Computed values

RuV2C (R-3m, No. 166) by r2SCAN -> R at λ = 450 nm 61 %, R at λ = 550 nm 63 %, R at λ = 633 nm 64 %, R at λ = 650 nm 65 %
AuZr4As (P4/mcc, No. 124) by r2SCAN -> R at λ = 450 nm 52 %, R at λ = 550 nm 59 %, R at λ = 633 nm 60 %, R at λ = 650 nm 59 %
Bi2PtZr6 (P-62m, No. 189) by r2SCAN -> R at λ = 450 nm 48 %, R at λ = 550 nm 53 %, R at λ = 633 nm 55 %, R at λ = 650 nm 55 %
Au3Ir2Ti3 (P-62m, No. 189) by r2SCAN -> R at λ = 450 nm 50 %, R at λ = 550 nm 54 %, R at λ = 633 nm 54 %, R at λ = 650 nm 55 %
Ca2BaSi6 (Immm, No. 71) by r2SCAN -> R at λ = 450 nm 39 %, R at λ = 550 nm 41 %, R at λ = 633 nm 42 %, R at λ = 650 nm 42 %
GaCu2LaSi (P4/nmm, No. 129) by r2SCAN -> R at λ = 450 nm 44 %, R at λ = 550 nm 46 %, R at λ = 633 nm 49 %, R at λ = 650 nm 48 %
LuHCl (R-3m, No. 166) by r²SCAN+rVV10 -> R at λ = 450 nm 29 %, R at λ = 550 nm 28 %, R at λ = 633 nm 25 %, R at λ = 650 nm 25 %
V2Mn3Ga3 (Immm) by r2SCAN -> R at λ = 450 nm 54 %, R at λ = 550 nm 54 %, R at λ = 633 nm 53 %, R at λ = 650 nm 53 %
Sc6Si2TeSe3 (C2/m, No. 12) by r2SCAN -> R at λ = 450 nm 35 %, R at λ = 550 nm 36 %, R at λ = 633 nm 41 %, R at λ = 650 nm 41 %
Ba3Ag4Zn2 (C2/m) by r2SCAN -> R at λ = 450 nm 61 %, R at λ = 550 nm 61 %, R at λ = 633 nm 63 %, R at λ = 650 nm 64 %
Rh2RuNi2 (P-3m1, No. 164) by r2SCAN -> R at λ = 450 nm 75 %, R at λ = 550 nm 78 %, R at λ = 633 nm 79 %, R at λ = 650 nm 80 %
WMo2Fe (Cmmm) by r2SCAN -> R at λ = 450 nm 56 %, R at λ = 550 nm 58 %, R at λ = 633 nm 61 %, R at λ = 650 nm 61 %
NbTa10 (C2/m, No. 12) by r2SCAN -> R at λ = 450 nm 42 %, R at λ = 550 nm 35 %, R at λ = 633 nm 54 %, R at λ = 650 nm 60 %
Al2Pt9Sc (P4/mmm, No. 123) by r2SCAN -> R at λ = 450 nm 66 %, R at λ = 550 nm 62 %, R at λ = 633 nm 56 %, R at λ = 650 nm 54 %
Ga2ZnRh (Cmcm, No. 63) by r2SCAN -> R at λ = 450 nm 47 %, R at λ = 550 nm 48 %, R at λ = 633 nm 56 %, R at λ = 650 nm 57 %
SrMg4In8 (I4/mmm) by r2SCAN -> R at λ = 450 nm 79 %, R at λ = 550 nm 76 %, R at λ = 633 nm 75 %, R at λ = 650 nm 75 %